Computed values

ordered Sr$_{0.5}$Ca$_{0.5}$CO$_{3}$ [Pmc2$_{1}$], (001)-oriented surface
functional: r2SCAN meta-GGA
remark: may be polar
surface formation energy: 0.90 J m⁻²

Cu$_{4}$In$_{2}$MnTi [P4/mmm]
functional: r2SCAN meta-GGA
saturation magnetisation μ_0M_s: 0.42 T
spin polarisation P(E$_{F}$): 22 %

F-43m AlAs(110) on Fd-3m Ge(110)
functional: r²SCAN+rVV10
interface separation energy: 2.11 J m⁻²
minimum atom–atom distance between film and substrate: 2.47 Å
interface dipole: -0.288 eV

CMgTi$_{2}$ [R3m], nitrogen-for-carbon substitution, substituted fraction x = 1/7
functional: r2SCAN meta-GGA
substitutional energy: -1.99 eV

Ca$_{2}$RuZn$_{6}$ [P$\bar{3}$m1]
functional: DFT (PBEsol)
bulk modulus B: 72 GPa

Br$_{6}$CeCs$_{2}$Li [Fm$\bar{3}$m]
functional: r²SCAN+U
m$_{e}$* (DOS): 19 m_e
N$_{C}$ (300 K): 2e+21 cm^-3
splitting between the lowest CB and the next like-spin CB: 0.00 eV
energy of the opposite-spin conduction band minimum above the CBM: 0.89 eV
m$_{h}$* (DOS): 23 m_e
effective density of states in the valence band at 300 K: 2.7e+21 cm^-3

ZrMoO5 [C2/c]
functional: HSE06 hybrid DFT
ε$_{s}$: 28.1

In$_{2}$TiZr$_{9}$ [P4/mmm]
functional: PBEsol with the coupling to phonons
Sommerfeld constant γ: 46.58 mJ/(mol K²)

B$_{2}$BaBe$_{2}$F$_{2}$O$_{6}$Zn [P$\bar{3}$], T = 300 K
functional: r2SCAN meta-GGA
50% quantile of the κ$_{L}$-weighted phonon frequency distribution: 78 cm^-1
90% quantile of the κ$_{L}$-weighted phonon frequency distribution: 400 cm^-1

Fm$\bar{3}$m ScSb(100) on P2$_{1}$/m MoTe$_{2}$(001)
functional: r²SCAN+rVV10
interface separation energy: 0.35 J m⁻²
minimum atom–atom distance between film and substrate: 3.12 Å
work function difference (ScSb minus MoTe$_{2}$): -0.47 eV

Cl$_{2}$Li$_{4}$O [I4/mmm]
functional: SevenNet-0 (machine-learned potential)
c$_{44}$: 17.88 GPa
isotropic Poisson ratio (VRH): 0.279
polycrystalline longitudinal sound velocity: 5.808 km s⁻¹
transverse acoustic velocity v$_{T}$ in polycrystalline form: 3.215 km s⁻¹
Debye temperature Θ$_{D}$ from the average sound velocity: 446.7 K

PdSe [P42/m], Hf substituting for Pd (site 1 of 3), 1 in 16
functional: DFT (PBEsol)
substitutional energy: -2.29 eV

Cl$_{6}$FePd [C2/c]
functional: r²SCAN+U+rVV10
Fe–Cl nearest-neighbor distance: 2.32 Å
Pd–Cl nearest-neighbor distance: 2.33 Å

Cr$_{3}$Ta$_{4}$ [P6/mmm], uniaxially strained by +1.2% along [0001]
functional: r2SCAN meta-GGA
lattice parameter a: 4.852 Å
unit-cell parameter c: 5.300 Å
crystal density: 13.52 g/cm3
average nearest-neighbor distance: 2.591 Å
minimum first-shell distance around Cr: 2.426 Å
maximum first-shell Cr–neighbour separation r$_{max}$: 2.426 Å

Hg2Zn2Se3Te [R3m]
functional: HSE06 hybrid DFT
ΔH$_{f}$: -0.51 eV atom⁻¹

O$_{3}$Rb [P2$_{1}$/c]
functional: r2SCAN meta-GGA
bulk modulus divided by modulus of rigidity: 2.03
v$_{l}$: 3.20 km s⁻¹
transverse sound velocity: 1.75 km s⁻¹
average sound velocity: 1.95 km s⁻¹
θ$_{D}$: 222 K
κ$_{min}$: 0.55 W/m-K